{"formula": "amorphous Hf77Nb23 oxide", "xc": "r²SCAN+rVV10", "remark": "a learned potential made the glass", "vibrational specific heat (harmonic, T = 100 K) [kJ/(kg K)]": 0.127, "vibrational specific heat (harmonic, T = 150 K) [kJ/(kg K)]": 0.190, "vibrational specific heat (harmonic, T = 200 K) [kJ/(kg K)]": 0.239, "vibrational specific heat (harmonic, T = 250 K) [kJ/(kg K)]": 0.276, "vibrational specific heat (harmonic, T = 300 K) [kJ/(kg K)]": 0.304, "vibrational specific heat (harmonic, T = 400 K) [kJ/(kg K)]": 0.339}
{"formula": "Pd2AgSn8", "sg": "C2/m", "xc": "r2SCAN meta-GGA", "plasma frequency ω_p [eV]": 4.71, "RMS Fermi velocity [×10⁵ m/s]": 7.15, "λ × ρ_0 [×10⁻¹⁶ Ω m²]": 17.2, "ω_p,min [eV]": 4.31, "highest plasma frequency ω_p in any direction [eV]": 5.25, "resistivity–mean free path product along the best axis [×10⁻¹⁶ Ω m²]": 14.9}
{"formula": "NH5VSe2O7", "sg": "P21/m", "xc": "r²SCAN+U", "energy above the convex hull [meV per atom]": 60, "crystal density [g/cm3]": 3.42}
{"formula": "monoclinic CeMnCl6", "sg": "C2/m", "xc": "HSE06 hybrid DFT", "calculated smallest direct gap [eV]": 1.97}
{"formula": "β-FeB", "sg": "Pnma", "xc": "PET-OMat-S (machine-learned potential)", "lowest zone-centre optic mode frequency (negative when imaginary) [1/cm]": 203.1}
{"formula": "spinel MgAl2Se4", "xc": "r2SCAN meta-GGA", "formation enthalpy [eV per atom]": -1.12}
{"formula": "MgCdSn2As4", "sg": "I-4", "case": "Mg on Sn's site, site 2b at 0 0 0.5", "xc": "r²SCAN+rVV10 with HSE06 band edges", "remark": "further charges may be stable", "(0/1-) thermodynamic transition level above the valence band edge [eV]": 0.04, "(0/1-) thermodynamic transition level below the conduction band edge [eV]": 0.80, "(1-/2-) thermodynamic transition level above the valence band edge [eV]": 0.30, "(1-/2-) thermodynamic transition level below the conduction band edge [eV]": 0.54}
{"formula": "α-Gd2Si2O7", "xc": "r2SCAN meta-GGA", "hole effective mass m_h* at 10° from the (100) normal [mₑ]": 5.5, "m_h* (10° from b) [mₑ]": 13}